ordered InAs0.25P0.75 in Amm2, neutral In vacancy (VIn), site 4e at 0.5 0.25 0.24, In-rich by r2SCAN+rVV10 (remark: ends as As on In's site beside a vacancy of As) → E_f (unrelaxed) 4.74 eV, change in net magnetic moment 0.9 μB
CaZn2Si2 in I4/mmm, neutral Zn vacancy (VZn), Zn-rich by r²SCAN → E_f (unrelaxed) 0.52 eV
TiSi2O6 in Pbca, neutral O vacancy (VO), site 8c at 0.17 0.23 0.71, O-rich by r²SCAN → E_f (unrelaxed) 6.58 eV, change in net magnetic moment 0.0 μB
As8Se3 in R-3m, neutral As vacancy (VAs), site 6c at 0 0 0.36, As-rich by r2SCAN+rVV10 → E_f (unrelaxed) 0.54 eV
Fe3Ge in Fm-3m, neutral Fe vacancy (VFe), site 8c at 0.25 0.25 0.25, Fe-rich by r²SCAN → E_f (unrelaxed) 0.64 eV, change in net magnetic moment -0.7 μB
Tb5Ru19P12 in P-62m, neutral Ru vacancy (VRu), site 1a at 0 0 0, Ru-rich by r²SCAN → E_f (unrelaxed) 0.37 eV, change in total magnetic moment excluding 4f moments 0.0 μB
Y2Pd2In in P4/mbm, neutral In vacancy (VIn), In-rich by r²SCAN → E_f (unrelaxed) 2.43 eV
orthorhombic CaZrO3 in Pnma, neutral O vacancy (VO), site 8d at 0.2 0.56 0.7, O-rich by r²SCAN → E_f (unrelaxed) 7.20 eV, change in net magnetic moment 0.0 μB
BaSi4O9 in P321, neutral Ba vacancy, Ba-rich by r²SCAN → E_f (unrelaxed) 12.26 eV